First-principles data

CrAsO4 (space group I41md, tetragonal), start: r²SCAN | spin-polarised G₀W₀@r2SCAN | lowest empty d level relative to the conduction band minimum (G0W0 on top of r²SCAN): 1.44 eV